Within r2SCAN with spin–orbit coupling, n-type carriers in monoclinic GaLiAs₂O₇ (space group #5) is found to have a Seebeck coefficient at 300 K (doping 1e+18 per cm³) of -373 μV/K, a Seebeck coefficient at 300 K (doping 1e+19 per cm³) of -185 μV/K and a Seebeck coefficient at 300 K (doping 1e+20 per cm³) of -55 μV/K.
Electrons in pyrochlore Lu2Ge2O7 (space group Fd-3m) was studied in HSE06 with spin–orbit coupling, where its Seebeck coefficient at 300 K (doping 1e+18 per cm³) equals -350 μV/K, its Seebeck coefficient at 300 K (doping 1e+19 per cm³) equals -165 μV/K and its Seebeck coefficient at 300 K (doping 1e+20 per cm³) equals -46 μV/K.
Hole transport in cubic HoP (space group #225) was studied in r2SCAN with spin–orbit coupling (remark: The undoped crystal's own electrons and holes change the coefficient by 10 μV/K or more up to 10²⁰ per cm³ at 300 K, up to 10²¹ at 600 K and up to 10²¹ at 900 K, and the second set's often at heavier doping and lower temperature too. Those values, of which some even have their sign reversed, hang on the overlap, and on giving electrons and holes the same relaxation time. r2SCAN can close a real gap. In the DFT code and without spin-orbit coupling, HSE06 gives these bands no gap), where its Seebeck coefficient at 300 K (doping 1e+18 per cm³) equals -4 μV/K, its Seebeck coefficient at 300 K (doping 1e+19 per cm³) equals -4 μV/K, its Seebeck coefficient at 300 K (doping 1e+20 per cm³) equals -3 μV/K and its Seebeck coefficient at 300 K (doping 1e+21 per cm³) equals 10 μV/K.
N-type carriers in rock-salt NaH was studied in HSE06 with spin–orbit coupling, where its Seebeck coefficient at 300 K (doping 1e+18 per cm³) equals -545 μV/K, its Seebeck coefficient at 300 K (doping 1e+19 per cm³) equals -348 μV/K, its Seebeck coefficient at 300 K (doping 1e+20 per cm³) equals -164 μV/K and its Seebeck coefficient at 300 K (doping 1e+21 per cm³) equals -45 μV/K.
Within HSE06 with spin–orbit coupling, hole transport in tetragonal SnCd₂GeAs₄ (space group #82) is found to have a Seebeck coefficient at 300 K (doping 1e+18 per cm³) of 364 μV/K, a Seebeck coefficient at 300 K (doping 1e+19 per cm³) of 201 μV/K, a Seebeck coefficient at 300 K (doping 1e+20 per cm³) of 92 μV/K and a Seebeck coefficient at 300 K (doping 1e+21 per cm³) of 38 μV/K.
Within HSE06 with spin–orbit coupling, n-type carriers in orthorhombic Al₂Ca₂O₅ (space group #69) is found to have a Seebeck coefficient at 300 K (doping 1e+18 per cm³) of -395 μV/K, a Seebeck coefficient at 300 K (doping 1e+19 per cm³) of -205 μV/K and a Seebeck coefficient at 300 K (doping 1e+20 per cm³) of -65 μV/K.
Within r2SCAN with spin–orbit coupling, n-type carriers in orthorhombic PbSr₂O₄ (space group #55) is found to have a Seebeck coefficient at 300 K (doping 1e+18 per cm³) of -377 μV/K, a Seebeck coefficient at 300 K (doping 1e+19 per cm³) of -189 μV/K and a Seebeck coefficient at 300 K (doping 1e+20 per cm³) of -58 μV/K.
N-type carriers in monoclinic Si₂Se₃S (space group #8) was studied in r2SCAN with spin–orbit coupling, where its Seebeck coefficient at 300 K (doping 1e+18 per cm³) equals -486 μV/K, its Seebeck coefficient at 300 K (doping 1e+19 per cm³) equals -291 μV/K, its Seebeck coefficient at 300 K (doping 1e+20 per cm³) equals -117 μV/K and its Seebeck coefficient at 300 K (doping 1e+21 per cm³) equals -32 μV/K.
Within r2SCAN with spin–orbit coupling, hole transport in monoclinic Ag₃RhP₂O₈ (space group #12) is found to have a Seebeck coefficient at 300 K (doping 1e+18 per cm³) of 666 μV/K, a Seebeck coefficient at 300 K (doping 1e+19 per cm³) of 468 μV/K, a Seebeck coefficient at 300 K (doping 1e+20 per cm³) of 272 μV/K and a Seebeck coefficient at 300 K (doping 1e+21 per cm³) of 109 μV/K.
Electrons in Ca2Sb2O2Se3 (space group C2/m) was studied in r2SCAN with spin–orbit coupling (remark: The undoped crystal's own electrons and holes change the coefficient by 10 μV/K or more up to 10¹⁸ per cm³ at 600 K and up to 10¹⁹ at 900 K, and the second set's often at heavier doping and lower temperature too. Those values hang on the gap, and on giving electrons and holes the same relaxation time. r2SCAN usually makes a gap too narrow. HSE06 gives these bands a gap of 0.63 eV), where its Seebeck coefficient at 300 K (doping 1e+18 per cm³) equals -462 μV/K, its Seebeck coefficient at 300 K (doping 1e+19 per cm³) equals -268 μV/K, its Seebeck coefficient at 300 K (doping 1e+20 per cm³) equals -106 μV/K and its Seebeck coefficient at 300 K (doping 1e+21 per cm³) equals -51 μV/K.
Within HSE06 with spin–orbit coupling, hole transport in chalcopyrite GaAgS₂ is found to have a Seebeck coefficient at 300 K (doping 1e+18 per cm³) of 532 μV/K, a Seebeck coefficient at 300 K (doping 1e+19 per cm³) of 341 μV/K, a Seebeck coefficient at 300 K (doping 1e+20 per cm³) of 188 μV/K and a Seebeck coefficient at 300 K (doping 1e+21 per cm³) of 88 μV/K.
Within HSE06 with spin–orbit coupling, n-type carriers in tetragonal Sr₅Ge₃ (space group #140) is found to have a Seebeck coefficient at 300 K (doping 1e+18 per cm³) of 37 μV/K, a Seebeck coefficient at 300 K (doping 1e+19 per cm³) of 33 μV/K, a Seebeck coefficient at 300 K (doping 1e+20 per cm³) of -19 μV/K and a Seebeck coefficient at 300 K (doping 1e+21 per cm³) of -25 μV/K.
Hole transport in orthorhombic SrGeSe₂ (space group #26) was studied in r2SCAN with spin–orbit coupling (remark: The undoped crystal's own electrons and holes change the coefficient by 10 μV/K or more up to 10¹⁸ per cm³ at 900 K, and the second set's often at heavier doping and lower temperature too. Those values hang on the gap, and on giving electrons and holes the same relaxation time. r2SCAN usually makes a gap too narrow. HSE06 gives these bands a gap of 1.07 eV), where its Seebeck coefficient at 300 K (doping 1e+18 per cm³) equals 475 μV/K, its Seebeck coefficient at 300 K (doping 1e+19 per cm³) equals 286 μV/K, its Seebeck coefficient at 300 K (doping 1e+20 per cm³) equals 137 μV/K and its Seebeck coefficient at 300 K (doping 1e+21 per cm³) equals 59 μV/K.
Hole transport in tetragonal WZn₂SrN₄ (space group #121) was studied in HSE06 with spin–orbit coupling, where its Seebeck coefficient at 300 K (doping 1e+18 per cm³) equals 594 μV/K, its Seebeck coefficient at 300 K (doping 1e+19 per cm³) equals 396 μV/K, its Seebeck coefficient at 300 K (doping 1e+20 per cm³) equals 211 μV/K and its Seebeck coefficient at 300 K (doping 1e+21 per cm³) equals 95 μV/K.
Within HSE06 with spin–orbit coupling, hole transport in monoclinic RhSb₂ (space group #14) is found to have a Seebeck coefficient at 300 K (doping 1e+18 per cm³) of 245 μV/K, a Seebeck coefficient at 300 K (doping 1e+19 per cm³) of 248 μV/K, a Seebeck coefficient at 300 K (doping 1e+20 per cm³) of 112 μV/K and a Seebeck coefficient at 300 K (doping 1e+21 per cm³) of 44 μV/K.
N-type carriers in rhombohedral Cd₄HgS₅ (space group #160) was studied in HSE06 with spin–orbit coupling, where its Seebeck coefficient at 300 K (doping 1e+18 per cm³) equals -253 μV/K, its Seebeck coefficient at 300 K (doping 1e+19 per cm³) equals -94 μV/K and its Seebeck coefficient at 300 K (doping 1e+20 per cm³) equals -24 μV/K.